DFT results

| Compound | Symmetry | Method | Result |
|---|---|---|---|
| ZnYSn2 | I4/mmm | r2SCAN | volume of the conventional unit cell 185.5 Å³; number of atoms in the cell 8 |
| LaCuSbS | #166 | PBEsol | unit cell volume (hexagonal axes, 24 atoms) 582.5 Å³ |